First-principles data

| formula | theory | remark | result |
|---|---|---|---|
| P42/mnm MgF2(110) on P63mc CdS(10-10) | r2SCAN+rVV10 | - | work of separation 0.793 J/m2; smallest cross-interface atomic separation 2.29 angstrom; interface dipole 0.268 eV |
| hexagonal Co (0001)/hexagonal GaN (0001)A interface | r2SCAN+rVV10 | this method failed a lab check: work of separation | work of separation 3.18 J/m2 |
| orthorhombic PdGe (101)/tetragonal Ba4As2O (110) interface | r2SCAN+rVV10 | this method failed a lab check: work of separation | work of separation 1.10 J/m2 |
| orthorhombic Ag3Sn (100)/c-BN (110) interface | r2SCAN+rVV10 | this method failed a lab check: work of separation | work of separation 0.45 J/m2 |
| P21/m Pt6Si5(001) on P6/mmm YGa2(0001) | r2SCAN+rVV10 | - | work of separation 3.43 J/m2; smallest cross-interface atomic separation 2.76 angstrom; ΔΦ (Pt6Si5 relative to YGa2) 1.40 eV |
| Fm-3m ErAs(100) on I4/mmm ZrAl3(001), fit 2 | r2SCAN+rVV10 | - | work of separation 1.54 J/m2; smallest cross-interface atomic separation 2.74 angstrom; ΔΦ (ErAs relative to ZrAl3) -0.182 eV |
| tetragonal ZrAl3 (001)/cubic BAs (110) interface | r2SCAN+rVV10 | this method failed a lab check: work of separation | work of separation 1.90 J/m2 |
| cubic ScPt3 (100)/cubic NaCl (100) interface, coincidence cell 2 | r2SCAN+rVV10 | this method failed a lab check: work of separation | work of separation 0.556 J/m2 |
| tetragonal SnO (001)/tetragonal BaWO4 (001) interface | r2SCAN+rVV10 | - | work of separation 0.41 J/m2; smallest cross-interface atomic separation 3.18 angstrom; interface dipole 0.12 eV |
| orthorhombic Ag3Sn (100)/MAX-phase V2GaC (0001) interface | r2SCAN+rVV10 | - | work of separation 3.60 J/m2; smallest cross-interface atomic separation 2.84 angstrom; ΔΦ (Ag3Sn relative to V2GaC) -0.32 eV |
| Pnma Mg2SiO4(100) on P4/nmm BaHBr(001) | r2SCAN+rVV10 | - | work of separation 0.63 J/m2; smallest cross-interface atomic separation 2.50 angstrom; interface dipole -1.06 eV |
| body-centered tetragonal In (110)/cubic V3Sn (100) interface, coincidence cell 2 | r2SCAN+rVV10 | - | work of separation 2.09 J/m2; smallest cross-interface atomic separation 2.72 angstrom; ΔΦ (In relative to V3Sn) 0.255 eV |
| fcc Al (110)/cubic SiGe (110) interface | r2SCAN+rVV10 | this method failed a lab check: work of separation | work of separation 1.81 J/m2 |
| Pd (111)/wolframite-type InTaO4 (−111) | r2SCAN+rVV10 | this method failed a lab check: a work of adhesion's change between two substrates | work of separation 1.25 J/m2; effective work of adhesion min(W_sep, 2γ_metal) 1.25 J/m2; Young contact angle θY 110 ° |
| hexagonal LaCu2 (10-11)/cubic GaAs (110) interface | r2SCAN+rVV10 | this method failed a lab check: work of separation | work of separation 1.79 J/m2 |
| Fm-3m Al(111) on Pm-3m K3AuO(110) | r2SCAN+rVV10 | this method failed a lab check: work of separation | work of separation 0.354 J/m2 |
| Pm-3m YAg(100) on P63/mmc Ru(10-11) | r2SCAN+rVV10 | - | work of separation 3.96 J/m2; smallest cross-interface atomic separation 2.62 angstrom; ΔΦ (YAg relative to Ru) -1.72 eV |
| orthorhombic CaZrO3 (010)/double perovskite Ca3WO6 (001) interface | r2SCAN+rVV10 | - | work of separation 2.97 J/m2; smallest cross-interface atomic separation 2.01 angstrom; interface dipole 1.07 eV |
| Li (110)/wurtzite-type ZnO (10−10) | r2SCAN+rVV10 | this method failed its lab check | work of separation 1.69 J/m2; effective work of adhesion min(W_sep, 2γ_metal) 1.10 J/m2; Young contact angle θY 0 ° |
| tetragonal Zr2Ni (101)/cubic TiC (100) interface | r2SCAN+rVV10 | - | work of separation 2.95 J/m2; smallest cross-interface atomic separation 1.85 angstrom; ΔΦ (Zr2Ni relative to TiC) -1.07 eV |
| monoclinic Ta2O5 (110)/tetragonal BaO2 (001) interface | r2SCAN+rVV10 | - | work of separation 0.937 J/m2; smallest cross-interface atomic separation 2.06 angstrom; interface dipole 1.54 eV |
| hexagonal AuSn (0001)/hexagonal BN (0001) interface | r2SCAN+rVV10 | this method failed a lab check: work of separation | work of separation 0.436 J/m2 |
| P3121 BeF2(10-10) on Pna21 BeSiN2(010) | r2SCAN+rVV10 | - | work of separation 2.24 J/m2; smallest cross-interface atomic separation 1.65 angstrom; interface dipole 1.84 eV |
| zinc-blende ZnTe (111)B/trigonal SrMg2Bi2 (0001) interface, coincidence cell 2 | r2SCAN+rVV10 | - | work of separation 0.917 J/m2; smallest cross-interface atomic separation 2.85 angstrom; interface dipole 1.39 eV |
| rhombohedral CdCN2 (01-12)/SiC (110) (F-43m) interface | r2SCAN+rVV10 | - | work of separation 1.66 J/m2; smallest cross-interface atomic separation 1.47 angstrom; interface dipole -1.08 eV |
| bcc Li (110)/hexagonal Pd2Si (11-21) interface, coincidence cell 4 | r2SCAN+rVV10 | - | work of separation 2.24 J/m2; smallest cross-interface atomic separation 2.46 angstrom; ΔΦ (Li relative to Pd2Si) -1.76 eV |
| hexagonal CdS (11-20)/orthorhombic Sr2SnS4 (010) interface | r2SCAN+rVV10 | - | work of separation 0.512 J/m2; smallest cross-interface atomic separation 2.59 angstrom; interface dipole 1.45 eV |
| tetragonal Zr9S2 (110)/hexagonal WSe2 (0001) interface | r2SCAN+rVV10 | this method failed a lab check: work of separation | work of separation 1.16 J/m2 |
| fcc Co (111)/trigonal La2O3 (0001) interface | r2SCAN+rVV10 | this method failed a lab check: work of separation | work of separation 1.34 J/m2 |
| tetragonal ZrSiS (001)/orthorhombic SrRuO3 (010) interface, coincidence cell 2 | r2SCAN+rVV10 | - | work of separation 0.813 J/m2; smallest cross-interface atomic separation 2.41 angstrom; ΔΦ (ZrSiS relative to SrRuO3) 0.0521 eV |
| fcc Au (100)/tetragonal BaTiO3 (100) interface | r2SCAN+rVV10 | this method failed a lab check: work of separation | work of separation 0.990 J/m2 |
| hexagonal AlN (11-20)/rhombohedral RbTbS2 (10-14) interface, coincidence cell 2 | r2SCAN+rVV10 | - | work of separation 0.848 J/m2; smallest cross-interface atomic separation 2.35 angstrom; interface dipole 1.04 eV |